DFT results

According to DFT (PBEsol), the (110) surface plane of cubic MgZrNi2 in Fm-3m (thickness t = 4.4 Å) has a density of states within about 0.2 eV of the Fermi level of 0.961 states/eV per atom.
At the r2SCAN meta-GGA level, trigonal Ni2RuRh2 in P-3m1 shows a formation energy of 0.09 eV/atom.
According to HSE06 hybrid DFT, MgC2 in P42/mnm (+3% biaxial strain in the (100) plane, other dimensions held) (remark: doubtful) has a hole mass (harmonic mean over directions) of 1.345 m_e.
At the DFT (PBEsol) level, monoclinic HgN2 in C2/m shows a lowest optical phonon at the zone centre (negative if imaginary) of -43.65 cm⁻¹.
At the r2SCAN+rVV10 level, monoclinic Ba2SrCaS4 in P2/m shows a shear modulus of 31.1 GPa, a Young's modulus of 77.8 GPa, a Poisson ratio of 0.25, a density of 3.84 g/cm³, a hydrostatic bulk modulus of 51.5 GPa and a universal anisotropy index of 0.68.
At the r2SCAN+rVV10 level, monoclinic Y(SH)2I in P21/m shows a volume of 20.6 Å³/atom.
According to HSE06 hybrid DFT, KLi4NBr2 in R-3m has a volume of 18.2 Å³/atom.
At the r2SCAN meta-GGA level, tetragonal AgCuHgGeTe4 in I-4 shows a density of 6.52 g/cm³, an energy above competing phases of 2 meV/atom and a cohesive energy of 2.66 eV/atom.
At the HSE06 hybrid DFT level, tetragonal LaRuZnB2 in I-4m2 shows a theoretical band gap of 0.00 eV.
At the r2SCAN meta-GGA level, the (001) surface plane of monoclinic Bi2P4O13 in C2/c (outermost layer BiO, subsurface 2 O) shows an outer atoms move out from slab middle (O) of -0.06 Å and an outer atoms move out from slab middle (Bi) of -0.18 Å.
At the r2SCAN+U level, cubic LiFe2Rh3O8 in P4332 shows a largest atomic moment of 3.71 μB, a magnetisation of 0.00 T and a lead of parallel spins over the best other order of -26 meV per magnetic atom.
At the r2SCAN meta-GGA level, rhombohedral Ti2Mn3Fe in R-3m shows a mean Bader basin volume (Ti) of 10.8 Å³, a mean Bader basin volume (Mn) of 14.3 Å³ and a mean Bader basin volume (Fe) of 14.8 Å³.
According to r2SCAN meta-GGA, tetragonal Tb2Fe3Si5 in P4/mnc has a shear modulus of 107 GPa, a Young's modulus of 256 GPa, a Poisson ratio of 0.20, a density of 7.09 g/cm³, a hydrostatic bulk modulus of 139 GPa and a universal anisotropy index of 0.14.
According to HSE06 hybrid DFT, orthorhombic IrPdO4 in Cmmm has a longitudinal speed of sound in a polycrystal of 6.444 km/s, a transverse speed of sound in a polycrystal of 3.213 km/s and an elastic Debye temperature of 489.7 K.
According to r2SCAN meta-GGA, tetragonal Pd9ZnSb2 in P4/mmm has a states at the Fermi level of 0.27 per eV per atom.
At the HSE06 hybrid DFT level, tetragonal TmBi2O4Br in P4/mmm (remark: 4f levels left out) shows a theoretical least direct gap of 2.86 eV, a theoretical band gap with spin-orbit coupling of 2.18 eV and a theoretical least direct gap with spin-orbit coupling of 2.69 eV.